Calculated properties

- Sc3AlN4 (space group C2/m): PET-OMAD-S (machine-learned potential) unit cell volume 167.5 Å³, number of atoms in the cell 16
- WO3 (space group P-421m): DFT-LDA unit cell volume (Z = 4) 219.5 Å³
- FeSi-type RuSi (space group P213): PET-MAD-S 1.6+D3(BJ) (machine-learned potential) unit cell volume 102.9 Å³, number of atoms in the cell 8, volume per atom 12.86 Å³
- Bi2YAlO6 (bismuth yttrium aluminum oxide) (space group P4/mmm, #123): DFT (PBEsol) unit cell volume (10 atoms) 131.8 Å³
- In3AlSbAs3 (space group Pm): HSE06 hybrid DFT unit cell volume (8 atoms) 227.9 Å³
- ScTi3O6 (scandium titanium oxide) (space group C2/c, #15): r2SCAN+U unit cell volume 451.6 Å³, number of atoms in the cell 40
- Mg3S2Se (space group P3m1): MACE-MPA-0 (machine-learned potential) unit cell volume (Z = 1) 147.7 Å³
- LaPt2Ga (space group Cmcm): DFT (PBE) unit cell volume 320.3 Å³, number of formula units Z 4
- AsBiS3Se2Sn2 (space group Cm, #8): PET-OMat-S (machine-learned potential) unit cell volume 495.0 Å³, number of atoms in the cell 18, volume per atom 27.50 Å³
- C8H20N10Ni (space group P21/c, #14): r2SCAN+rVV10 unit cell volume 617.8 Å³, number of atoms in the cell 78
- Sc-Pt-Be compound ScPt6Be3 (space group P63mc, #186): r2SCAN meta-GGA unit cell volume (20 atoms) 275.2 Å³
- Ag3As2Ca3P (space group P-62m, #189): DFT-LDA unit cell volume 175.8 Å³, number of atoms in the cell 9
- Cu4SnPbS6 (copper tin lead sulfide) (space group Cm, #8): DFT-LDA unit cell volume (24 atoms) 467.1 Å³
- B4FeNa6O10 (space group P-1, #2): PBE+U unit cell volume (Z = 1) 282.4 Å³
- Ge2PbSi5 (space group Pmm2, #25): r2SCAN0+SOC unit cell volume 179.3 Å³, number of atoms in the cell 8, volume per atom 22.41 Å³
- Sc3CoC4 (scandium cobalt carbide) (space group Immm, #71): r2SCAN meta-GGA unit cell volume 176.5 Å³, number of formula units Z 2, volume per atom 11.03 Å³
- CdLi2Se2SiTe2 (space group Fmm2, #42): SevenNet-0+D3(BJ) (machine-learned potential) unit cell volume 828.6 Å³, number of atoms in the cell 32, volume per atom 25.90 Å³
- Ag2ZrTe3 (silver zirconium telluride) (space group C2/m, #12): r2SCAN meta-GGA unit cell volume (24 atoms) 686.9 Å³
- m-Li2O3Zr: vdW-DF-cx unit cell volume (24 atoms) 244.3 Å³
- Ag-Cu compound Ag9Cu (space group P4/mmm, #123): DFT (PBEsol) unit cell volume (10 atoms) 161.2 Å³
- Al3As4In2N (space group R3m, #160): DFT (PBE) unit cell volume (hexagonal axes) 695.5 Å³, number of formula units Z 3
- zinc-blende BeSe (space group F-43m): PET-MAD-S 1.6+D3(BJ) (machine-learned potential) unit cell volume (Z = 4) 135.3 Å³, volume per atom 16.91 Å³
- AlBS3 (space group Cmc21, #36): r2SCAN+rVV10 unit cell volume (20 atoms) 334.0 Å³, volume per atom 16.70 Å³
- Sc8AsP3S4 (space group R-3m): r2SCAN+SOC unit cell volume (hexagonal axes) 888.3 Å³, number of formula units Z 3, volume per atom 18.51 Å³
- As2Ga7Sb5 (space group R3m, #160): DFT-LDA unit cell volume (hexagonal axes) 1100 Å³, number of atoms in the cell 42
- La2Rh2AlSi (lanthanum rhodium aluminum silicide) (space group P4mm, #99): r2SCAN meta-GGA unit cell volume 132.6 Å³, number of atoms in the cell 6
- IPSi (space group Ima2, #46): PBE+D3(BJ) unit cell volume 346.4 Å³, number of formula units Z 4
- SiGe (space group Pm): DFT (PBE) unit cell volume 176.7 Å³, number of formula units Z 4
- Cd2SnSiAs4 (space group I-4): r2SCANh unit cell volume 414.1 Å³, number of atoms in the cell 16
- Co-Ni-Cu compound Co2NiCu (space group P4mm, #99): r2SCAN meta-GGA unit cell volume 43.60 Å³, number of formula units Z 1
- fcc Pt: DFT-LDA unit cell volume (4 atoms) 58.85 Å³
- L10 PdPt: r2SCAN meta-GGA unit cell volume (Z = 1) 30.16 Å³